According to r²SCAN, the (011) surface of K2LiAlP2 in Ibam (ending in P over K) has a calculated forbidden gap width at the crystal surface of 1.88 eV.
According to r2SCAN+U, the (100) surface of La2NiO4 in P42/ncm (ending in half a plane of O over O) has a calculated forbidden gap width at the crystal surface of 2.53 eV.
According to r²SCAN, the (10-11) surface plane of magnesium molybdenum nitride MgMoN2 in P6_3/mmc (terminated by a half layer of Mg, with Mo beneath) has a calculated forbidden gap width at the crystal surface of 0.00 eV.
At the r²SCAN level, the (001) surface plane of barium iridium silicide BaIr2Si9 in C2/c (Si-terminated, with 2 Si beneath) shows a calculated forbidden gap width at the crystal surface of 0.23 eV.
According to r2SCAN+U, Zn3V4(PO4)6(010) in P-1 (terminated by O (out of VO3), with VO2 (out of VO3) and P beneath) has a calculated forbidden gap width at the crystal surface of 1.41 eV.
At the r²SCAN level, LaInTeO6(0001) in P-31c (terminated by a half layer of La, with 3 O beneath) shows a calculated forbidden gap width at the crystal surface of 3.36 eV.
According to r²SCAN, Be2(BO3)F(10-110) in R-3c (terminated by a half layer of F, with O beneath) has a calculated forbidden gap width at the crystal surface of 4.83 eV.
At the r2SCAN+rVV10 level, beta-germanium disulfide(001) in P2_1/c (terminated by 3 S, with 2 S beneath) shows a calculated forbidden gap width at the crystal surface of 2.72 eV.
At the r²SCAN level, the (110) surface plane of barium indium gallium oxide Ba2InGaO5 in Imma (terminated by a half layer of InO, with Ba beneath) shows a calculated forbidden gap width at the crystal surface of 1.56 eV.
According to r2SCAN+rVV10, 2H-tungsten ditelluride(0001) in P6_3/mmc (Te-terminated, with W beneath) has a calculated forbidden gap width at the crystal surface of 0.97 eV.
At the r2SCAN+rVV10 level, the (102) surface of Bi2OSe2 in P4/nmm (ending in Se over Se and O) shows a calculated forbidden gap width at the crystal surface of 0.37 eV.
According to r²SCAN, YCuOTe(102) in P4/nmm (CuO-terminated, with Te beneath) has a calculated forbidden gap width at the crystal surface of 1.13 eV.